ZnMnAsO6 (space group P-31c) (at 300 K) was studied in r²SCAN+U, where its median mean free path of heat carriers equals 19 nm, its median velocity of the phonons responsible for heat conduction equals 3.3 km s⁻¹ and its median relaxation time of heat-carrying phonons equals 5.0 ps. Electrons in the conduction band of trigonal Hg$_3$SiS$_2$F$_6$ (space group P$\bar{3}$m1) was studied in r²SCAN with spin–orbit coupling, where its largest ratio of power factor to scattering time at 300 K equals 3.7 ×10¹⁰ W/(m K² s), its largest ratio of power factor to scattering time at 600 K equals 9.8 ×10¹⁰ W/(m K² s) and its largest ratio of power factor to scattering time at 900 K equals 17 ×10¹⁰ W/(m K² s). Within r²SCAN with HSE06 band edges, lithium substituting for calcium in monoclinic ordered Ba$_{0.5}$Ca$_{0.5}$CO$_3$ (space group P2$_1$/m) (growth conditions giving the lowest defect formation energy) (remark: further charges may be stable) is found to have a ΔH$_f$ (E$_F$ = E$_{VBM}$ + E$_g$/2) of -0.64 eV. Ca2Fe3B5 (space group C2) was studied in DFT (r2SCAN), where its cell volume per atom equals 12.1 A^3/atom. Within r²SCAN+rVV10, monoclinic Ag$_2$PbAuBr$_8$ (space group P2/m) is found to have an Ag magnetic moment of 0.16 μB and an Au magnetic moment of 0.08 μB. trigonal CuScS$_2$ (space group P3m1) was studied in DFT (r2SCAN) (remark: signs depend on the cell's orientation), where its piezoelectric strain tensor component d$_{15}$ equals 6.4 pC/N, its piezoelectric strain tensor component d$_{22}$ equals -3.2 pC/N, its piezoelectric strain tensor component d$_{31}$ equals 0.7 pC/N and its piezoelectric strain tensor component d$_{33}$ equals 0.1 pC/N. monoclinic BaVAs$_2$O$_8$ (space group C2/m) was studied in hybrid DFT (HSE06) (remark: doubtful: it includes the strain energy of another functional's geometry), where its formation energy per atom equals -2.03 eV/atom. Within DFT (r2SCAN), monoclinic La$_3$Rh$_2$Au$_4$ (space group C2/m) is found to have an avg. Bader vol. (La) of 21.6 Å³, an avg. Bader vol. (Rh) of 21.9 Å³ and an avg. Bader vol. (Au) of 25.2 Å³. delafossite copper indium oxide (under +2.4% shear between [0001] and [1$\bar{1}$00]) was studied in hybrid DFT (HSE06), where its lowest ω$_{opt}$(Γ) (< 0 if imaginary) equals 125.2 cm⁻¹. Within DFT (r2SCAN), monoclinic LaAu$_2$(SO$_4$)$_4$ (space group C2/m) (at T = 600 K) is found to have a median heat-carrier speed in the least thermally conductive direction of 1.3 km s⁻¹ and a median τ$_{ph}$ (heat carriers, lowest-κ direction) of 4.2 ps. In experiments on LiBr (Fm-3m), the longitudinal speed of sound is 3.624 km/s (rock salt, 295 K, Hill average of single-crystal elastic constants, ultrasonic pulse), the transverse speed of sound is 2.083 km/s (rock salt, 295 K, Hill average of single-crystal elastic constants, ultrasonic pulse) and the Debye temperature is 245 K. Within DFT (r2SCAN), rock-salt lithium bromide is found to have a bulk modulus divided by modulus of rigidity of 1.51, a longitudinal speed of sound of 3.87 km s⁻¹, a shear-wave speed c$_s$ of 2.30 km s⁻¹, a Debye velocity of 2.55 km s⁻¹, a Debye temperature of 277 K and a minimum lattice contribution to the thermal conductivity of 0.63 W/(m·K). CaLuO(BO3) (space group Pnma) was studied in DFT (r2SCAN), where its theoretical minimum vertical gap between the valence and conduction bands equals 4.85 eV.